{"compound": "Tl₂AgSnTe₄", "space_group": "C2", "method": "r²SCAN+rVV10", "formation energy from the elements [eV atom⁻¹]": -0.20}
{"compound": "Rb₃TeO₃F₃", "space_group": "R3", "method": "r2SCAN", "formation energy from the elements [eV atom⁻¹]": -2.13}
{"compound": "Sc2Mn3Zn4", "space_group": "Fmmm", "method": "SevenNet-0 (machine-learned potential)", "formation energy from the elements [eV atom⁻¹]": -0.21}
{"compound": "KSrLaCl₆", "space_group": "P3̄1c", "method": "r²SCAN+rVV10", "formation energy from the elements [eV atom⁻¹]": -2.68}
{"compound": "Co₄Mn₂GaSi", "space_group": "P4/nmm", "system": "2 + 2 superlattice", "method": "PET-OMat-S (machine-learned potential)", "formation energy from the elements [eV atom⁻¹]": -0.36}
{"compound": "quadruple perovskite BiCu₃Cr₄O₁₂", "space_group": "Im3̄", "method": "r²SCAN+U", "formation energy from the elements [eV atom⁻¹]": -1.63}
{"compound": "V₄CN", "space_group": "C2/m", "method": "PBEsol", "formation energy from the elements [eV atom⁻¹]": -0.81}
{"compound": "Er(SeO₃)F", "space_group": "P2₁/c", "method": "r2SCAN", "formation energy from the elements [eV atom⁻¹]": -2.62}
{"compound": "Ni₃GeSe₄", "space_group": "I4̄2m", "method": "vdW-DF-cx", "remark": "doubtful: it includes the strain energy of another functional's geometry", "formation energy from the elements [eV atom⁻¹]": -0.09}
{"compound": "Sc₃Pd₂Cu", "space_group": "P3̄m1", "method": "r2SCAN", "formation energy from the elements [eV atom⁻¹]": -0.69}
{"compound": "Ag₂BiAlS₄", "space_group": "Pmn2₁", "method": "LDA", "remark": "doubtful: it includes the strain energy of another functional's geometry", "formation energy from the elements [eV atom⁻¹]": -0.50}
{"compound": "PdAg₂Au₉", "space_group": "P4/mmm", "method": "r2SCAN", "formation energy from the elements [eV atom⁻¹]": -0.07}
{"compound": "Au3In2Ga", "space_group": "Cmcm", "method": "r2SCAN", "formation energy from the elements [eV atom⁻¹]": -0.25}
{"compound": "CdGePBi", "space_group": "I212121", "method": "r²SCAN+D3(BJ)", "remark": "doubtful: it includes the strain energy of another functional's geometry", "formation energy from the elements [eV atom⁻¹]": 0.08}
{"compound": "RbLaSiSe₄", "space_group": "P2₁", "method": "r²SCAN+rVV10", "formation energy from the elements [eV atom⁻¹]": -1.51}
{"compound": "ReVS₃Se", "space_group": "P3m1", "method": "SCAN+rVV10", "formation energy from the elements [eV atom⁻¹]": -0.64}
{"compound": "HgCdTe2", "space_group": "Pbcn", "method": "r²SCAN+rVV10", "formation energy from the elements [eV atom⁻¹]": -0.31}
{"compound": "Ta₂S", "space_group": "P4/nmm", "system": "atomically thin sheet, 1 layer", "method": "rVV10", "formation energy from the elements [eV atom⁻¹]": -0.53}
{"compound": "V₂Rh₃Ir₃", "space_group": "P6̄m2", "method": "r2SCAN", "formation energy from the elements [eV atom⁻¹]": -0.50}
{"compound": "CdPSeTe₂", "space_group": "C2/m", "method": "PBEsol+D3(BJ)", "formation energy from the elements [eV atom⁻¹]": -0.08}
{"compound": "Ba₂ScSnO₆", "space_group": "Fm3̄m", "method": "TM", "formation energy from the elements [eV atom⁻¹]": -2.72}
{"compound": "Y₂Ni₂Sb", "space_group": "P4/mbm", "method": "r2SCAN", "formation energy from the elements [eV atom⁻¹]": -0.64}
{"compound": "PdCoNi2Ge2", "space_group": "P-6m2", "method": "MS-B86bl", "formation energy from the elements [eV atom⁻¹]": -0.21}
{"compound": "Ge2Te3", "space_group": "R-3m", "method": "optB86b-vdW", "formation energy from the elements [eV atom⁻¹]": -0.04}